## Ca2CoZrO6 [P21/c, monoclinic]
r2SCAN+U results
magnetic moment per formula unit: 0.00 μB

## AlPaO4 [I41/amd, tetragonal]
r2SCAN results
magnetic moment per formula unit: 0.00 μB